Computed values

At the MACE-MPA-0 (machine-learned potential) level, cubic Bi₃Ir₄Hf₄Sb in P4̄3m shows a cell volume (12 atoms) of 265.8 Å³.

According to rev-vdW-DF2, hexagonal B₂NP in P6̄m2 has a unit cell volume (4 atoms) of 49.42 Å³ and a volume per atom of 12.35 Å³.

According to r2SCANh, rhombohedral CaTl₂Te₂ in R3̄m has a cell volume V (hexagonal axes, 15 atoms) of 530.1 Å³.

At the PET-MAD-S 1.6 (machine-learned potential) level, cubic HgZnNa₂H₆ in Fm3̄m shows a unit cell volume of 439.2 Å³ and a number of formula units Z of 4.